Simulation summary

C2GeSi2Sn [P3m1] by PBEsol -> conventional cell volume 92.02 Å³, number of formula units Z 1
NNiSr2Zn [P4/mmm] by LDA -> unit cell volume (5 atoms) 97.86 Å³, volume per atom 19.57 Å³
t-hafnia by LDA -> conventional cell volume 63.27 Å³, number of formula units Z 2
As2Ga4Rb [Cmce] by r2SCAN+rVV10 -> volume of the unit cell (Z = 4) 700.8 Å³
LaIrNi [Imma] by r²SCAN -> cell volume V (Z = 4) 211.3 Å³, volume per atom 17.61 Å³
half-Heusler InLiSi by r2SCAN+rVV10 -> conventional cell volume 241.6 Å³, number of formula units Z 4
K2PtSSe [Pmmm] by PET-OMat-S (machine-learned potential) -> unit cell volume 265.8 Å³, number of formula units Z 2, volume per atom 26.58 Å³
Mo3SSe7Ti [Cm] by rev-vdW-DF2 -> volume of the unit cell 488.7 Å³, number of atoms in the cell 24
GeH6Sr [R-3m] by PBEsol -> cell volume V (hexagonal axes, 24 atoms) 240.1 Å³
BrCu3S3Te [R3m] by HSE06 -> unit-cell volume (hexagonal axes, Z = 3) 507.1 Å³
Br2Tl [I41/a] by r2SCAN+rVV10 -> conventional cell volume (Z = 8) 844.6 Å³
Sn4GeSTe4 [R3m] by PET-OMat-S (machine-learned potential) -> cell volume V (hexagonal axes) 921.1 Å³, number of formula units Z 3
CaGeNiSn2 [I4mm] by HSE06 -> unit-cell volume 216.9 Å³, number of formula units Z 2
C24H23NO5S [P1] by r2SCAN+rVV10 -> conventional cell volume 508.7 Å³, number of formula units Z 1
B4Mn5Sc2 [Fmmm] by r²SCAN -> unit cell volume (44 atoms) 504.2 Å³
AlB2-type lutetium diboride [P6/mmm] by PET-MAD-S 1.6 (machine-learned potential) -> volume of the conventional unit cell 33.08 Å³, number of atoms in the cell 3, volume per atom 11.03 Å³